| compound | symmetry | system | theory | remark | result | expt. |
|---|---|---|---|---|---|---|
| rock-salt indium arsenide | - | - | DFT-r2SCAN | - | bulk elastic modulus 72 GPa | bulk modulus = 40.6 GPa (6-coordinate, high-pressure phase) |
| PbCu2O2 | C2/c | - | DFT-r2SCAN | - | electron DOS mass m_de 0.44 m_0; effective density of states in the conduction band at 300 K 7.2e+18 per cm³; energy separation between the two lowest conduction bands 0.89 eV; hole mass 2.3 m_0; hole DOS effective mass 8.0 m_0; VB effective density of states at 300 K 5.6e+20 per cm³ | - |
| La2TeS2 | P-3m1 | valence-band holes | r2SCAN + spin-orbit coupling | - | maximum S²σ/τ at 300 K for abs(S) ≥ 100 μV/K 6.2 ×10¹⁰ W/(m K² s) | - |
| non-crystalline germanium-arsenic-selenium (8 at.% Ge, 26 at.% As and 66 at.% Se) | - | - | r2SCAN+rVV10 | a learned potential made the glass | volumetric mass density 4.326 g cm⁻³; Young's modulus 14.020 GPa; mean number of nearest neighbours 2.423; average bond distance 2.408 Å; E_form -0.069 eV per atom | - |
| CsSb(PO4)2 | P-3 | valence-band holes | HSE06 + spin-orbit coupling | - | peak τ-scaled power factor σS²/τ at 300 K 17 ×10¹⁰ W/(m K² s); peak τ-scaled power factor σS²/τ at 600 K 19 ×10¹⁰ W/(m K² s) | - |
| α-vanadium(V) oxide | Pmmn | at 300 K | r2SCAN+rVV10 | - | lattice thermal conductivity along the a axis within a single 100 nm grain 8.5 W/mK; b-axis lattice thermal conductivity of a single 100 nm grain 4.2 W/mK; lattice thermal conductivity along the c axis within a single 100 nm grain 3.1 W/mK | - |
| Ca3Ni2Sn4 | C2/m | - | DFT-r2SCAN | - | imaginary part of the dielectric constant due to interband transitions at 3 eV 13; imaginary part of the dielectric constant due to interband transitions at 5 eV 7.0 | - |
| Na2Cr2SbS6 | C2/m | - | DFT-r2SCAN | - | electron DOS mass m_de 1.8 m_0; effective density of states in the conduction band at 300 K 5.9e+19 per cm³; energy difference from the first conduction band to the next with the same spin 0.71 eV; energy distance to the bottom of the conduction band of opposite spin 1.27 eV; hole mass 1.5 m_0; hole DOS effective mass 3.5 m_0 | - |
| K3PaPu2S6 | C2/m | - | r2SCAN+rVV10 | - | net magnetization 1.0 Bohr magnetons per atom | - |
| HfSe2(0001) [P-3m1] deposited on TeO2(101) [P4_12_12], lattice match 2 | - | - | r2SCAN+rVV10 | - | work of separation W_sep 0.241 J/m^2; shortest distance across the interface 3.23 Å; interface dipole -0.121 eV | - |
| Ba4Bi2O9 | P-1 | - | DFT-r2SCAN | - | theoretical minimum direct band gap with spin-orbit coupling 1.39 eV | - |
| Ag7Au3Sb | P3m1 | - | DFT-r2SCAN | - | unscreened plasma energy of the conduction electrons 4.96 eV; lowest bare plasma energy over all polarisations 4.55 eV; −ε′/ε″ (633 nm) 1.3; solar absorptance at zero transmittance 27 %; luminous transmittance of a 10 nm thick film 35 %; spectral extent of optical hyperbolicity 0.00 eV | - |